Computed values

According to DFT-r2SCAN, orthorhombic SnGa4O7 in Pmn2_1 has a √⟨u_a²⟩ of O at 298 K of 0.107 Å, a √⟨u_b²⟩ of O at 298 K of 0.114 Å and an rms displacement of O along c at 298 K of 0.114 Å.

At the PBEsol+DMFT at 600 K with a fixed double counting level, tetragonal CoFe4V in P4/mmm shows a magnetic-ion share of the DMFT DOS at the gap edge where that share is smaller (0 if gapless or if a wide band sets the gap) of 0.00 % and an average long-lived magnetic moment of the Fe atoms from DMFT of 1.66 Bohr magnetons.

At the CHGNet 0.3.0 (machine-learned potential) level, cubic Ag7Ir in Fm-3m (under biaxial strain of +3% in the (001) plane) (remark: without LO-TO splitting) shows a highest Γ-point phonon frequency of 167 cm-1.

At the DFT-r2SCAN level, orthorhombic AuPd3La4 in Pmm2 shows a 5d-projected local density of states at the Fermi level per eV per lanthanum atom of 1.05, a 4f-projected local density of states at the Fermi level per eV per lanthanum atom of 0.11, a 4d-projected local density of states at the Fermi level per eV per palladium atom of 0.10 and a 5d-projected local density of states at the Fermi level per eV per gold atom of 0.060.

At the DFT-r2SCAN level, CeRu4P12 in Im-3 (at 300 K) shows a median mean free path Λ of thermal energy carriers of 59 nm, a median phonon group velocity (heat-carrying modes) of 3.4 km s⁻¹ and a median phonon lifetime (heat-carrying modes) of 16 ps.

According to r2SCAN+rVV10, NbP2Se6 in P1 has a net magnetic moment μ of 0.11 Bohr magnetons per atom.

According to DFT-HSE06, calcium carbide-III in C2/m has a theoretical VBM–CBM gap of 3.54 eV.

According to DFT-r2SCAN, orthorhombic WTa14Ti in Cmmm has a mean Ti Bader volume of 10.9 Å³, a mean Ta Bader volume of 18.1 Å³ and a mean W Bader volume of 21.2 Å³.

According to r2SCAN+U+rVV10, hexagonal MnFrCl3 in P6_3/mmc has an energy above the convex hull of 0.0 meV per atom, a volumetric mass density of 4.46 g/cm3 and a ΔE_f with SOC of -1.955 eV per atom.

At the AMSET without the carriers' screening of phonons (r2SCAN's bands fitted to HSE06's, with spin-orbit coupling) level, BiInS3 in P21/m shows a μ_p at 600 K from AMSET of 4 cm²/(V s), a peak thermoelectric power factor (PF) for holes calculated with AMSET at 600 K of 11.4 μW/(cm K²), a thermoelectric power from AMSET for 10¹⁹ holes/cm³ at 600 K of 522 μV/K, a p-type zT_max at 600 K for an assumed κ_lat of 0.52, a second-best-axis μ_p at 600 K computed with AMSET of 5 cm²/(V s) and a 1/τ_POP (holes, pure crystal, 600 K) of 354.7 per ps.

At the rSCAN level, rhombohedral CuBa in R-3m shows a volume per atom of 36.0 A^3/atom.

According to DFT-r2SCAN, the (001) surface of LuNi2Si2 in I4/mmm (ending in half a plane of Lu over Si) has a surface relaxation Δz of the outer Lu atoms (relative to the slab center, outward positive) of -0.36 Å.

According to r2SCAN+rVV10, a configurationally random alloy of Cu2ZnGeTe3.917S0.083 in I-4 has a volume per atom of 26.6 A^3/atom.

At the r2SCAN+U level, monoclinic ULi2CsBr6 in C2/c shows a U magnetic moment of 2.77 Bohr magnetons.

According to r2SCAN+rVV10, orthorhombic Sr5As4 in Cmce has a heat of formation of -1.36 eV per atom.

At the r2SCAN+U level, CaAg2CoF6 in P21/c shows a pressure coefficient of the band gap dE_g/dP of 1.7 meV/GPa, a theoretical band gap volume deformation potential of -0.14 eV, a theoretical rate of change of the minimum vertical gap with the natural logarithm of volume of -0.25 eV, a d ln M/d ln V of -0.01 and a bulk modulus of elasticity of 82.7 GPa.

At the r2SCAN+rVV10 level, Au(001) on YTaO4(010) (M′-fergusonite structure) shows an interface distance d_int of 2.36 Å.

According to DFT-r2SCAN, Cs2Al2Se3S in Pm has a median photon energy of the optical transitions of 7.128 eV.

According to DFT-r2SCAN, the (010) face of orthorhombic In4PdCe in Cmcm (In-terminated, with Ce beneath) has a vacuum work function of 3.96 eV.

At the DFT-HSE06 level, Fr4ZnP2 in R-3m shows a theoretical VBM–CBM gap of 0.90 eV.

At the r2SCAN+D4 level, hexagonal Au2Lu in P6/mmm ([0001] axis strained uniaxially by +2.4%) shows a volume per atom of 20.6 A^3/atom.

According to r2SCAN+rVV10, hexagonal ordered ScSb0.5P0.5 in P6_3/mmc has a K_0 of 87 GPa.

According to SevenNet-0 (machine-learned potential), tetragonal Ni2ScYMg in I-4m2 (at the lattice parameters of MgYScPt2) has a frequency of the lowest Γ-point optical mode (negative values denote imaginary frequencies) of 23.40 cm-1.

According to DFT-PBEsol, tetragonal TiYN in P4/nmm (remark: without LO-TO splitting) has a highest Γ-point phonon frequency of 526 cm-1.

At the r2SCAN+rVV10 level, rhombohedral RaNa4Sb2 in R-3m shows a conduction-band effective mass of 0.14 mₑ.

According to DFT-r2SCAN, tetragonal ordered CdGe0.5Si0.5P2 in I-4 has a heat capacity per unit mass at constant volume and 298 K of 0.387 kJ/(kg K).

At the HSE06+BSE level, ferroelectric lithium niobate in R3c shows an E_b^exc of the direct-exciton ground state of 0.703 eV, an excitation energy of the lowest-lying bright excitonic state of 4.624 eV and a refractive index at λ = 589 nm from the Bethe–Salpeter equation of 2.361. In the lab, it shows a refractive index of 2.2 (at 1060 nm, 298 K).

At the DFT-PBEsol level, CaMgPt2Al in I-4m2 shows a volume per atom of 19.2 A^3/atom.

According to r2SCAN+U, triclinic CoLa8BaSi6O26 in P1 has an average partial charge on barium by Bader partitioning of 1.60 e, an average partial charge on lanthanum by Bader partitioning of 2.22 e, an average partial charge on cobalt by Bader partitioning of 1.46 e, an average partial charge on silicon by Bader partitioning of 3.30 e and an average partial charge on oxygen by Bader partitioning of -1.56 e.

At the r2SCAN+U level, Ni7SnTa16O48 in C2/m shows a volume per atom of 11.4 A^3/atom.

At the DFT-r2SCAN level, orthorhombic Al5GaV6 in Immm shows a d ln M/d ln V of 3.28 and a bulk modulus of elasticity of 110 GPa.

According to DFT-r2SCAN, the Al_{Hf}–Ti_{Hf} pair in o-hafnium oxide in Pca2_1 (remark: the host may rearrange around Al_Hf–Ti_Hf(+1)) has a complex binding energy (Al_{Hf} (q = 0) + Ti_{Hf} (q = +1) → (Al_{Hf}–Ti_{Hf}) (q = +1), > 0 is attractive) of 0.29 eV.